Simulation summary

Task: estimate the r2SCAN+rVV10 result for a-Sb<sub>22</sub>Te<sub>65</sub>Se<sub>13</sub> (remark: a learned potential made the glass; this method failed its lab check; its conductivities tend to be low).
Answer: diffuson thermal conductivity (Allen-Feldman) at 300 K 0.157 W/m·K and thermal diffusivity (300 K) 0.135 mm²/s